DFT results

compound  symmetry  theory  remark  result
ClLu4O4P  C2/m  SevenNet-0 (machine-learned potential)  -  cell volume 331.1 Å³; number of formula units Z 2; volume per atom 16.55 Å³
beta-MoNi4  -  DFT-r2SCAN  -  cell volume 113.3 Å³; number of formula units Z 2
Al3InN6Sc2  Pm  DFT-HSE06  -  cell volume (Z = 1) 119.6 Å³
Ag2Co2F7  I41/amd  r2SCAN+U  -  cell volume (44 atoms) 568.9 Å³
Fe2Ni2Pt  Cm  MACE-MPA-0 (machine-learned potential)  -  cell volume (10 atoms) 125.2 Å³
Ag  -  DFT-PBE  -  cell volume (4 atoms) 71.24 Å³
Nb2Se4V  C2/m  MACE-MPA-0 (machine-learned potential)  not the ground state  cell volume (14 atoms) 276.3 Å³
SnSrHfTiO6  Pmm2  SevenNet-l3i5 (machine-learned potential)  -  cell volume 137.7 Å³; number of formula units Z 1; volume per atom 13.77 Å³
Au4Cs3K  Im-3m  MS2  -  cell volume 589.3 Å³; number of formula units Z 2
In3O6Sc  R3  PET-OMat-S (machine-learned potential)  -  cell volume (hexagonal axes) 388.6 Å³; number of formula units Z 3
MgSe2Zn  R3m  MACE-MPA-0 (machine-learned potential)  -  cell volume (hexagonal axes) 305.7 Å³; number of atoms in the cell 12
AuBiSe2  R-3m  revPBE+D3(BJ)  -  cell volume (hexagonal axes) 278.4 Å³; number of atoms in the cell 12
ErGaIr  Pnma  DFT-r2SCAN  -  cell volume 221.4 Å³; number of formula units Z 4; volume per atom 18.45 Å³
ZrRu3C  Pm-3m  DFT-PBE  -  cell volume (5 atoms) 68.94 Å³; volume per atom 13.79 Å³
Hf3Co2RhSn3  P-62m  DFT-r2SCAN  -  cell volume 160.8 Å³; number of atoms in the cell 9
TiSe  P-6m2  PET-OMat-S (machine-learned potential)  -  cell volume (2 atoms) 34.55 Å³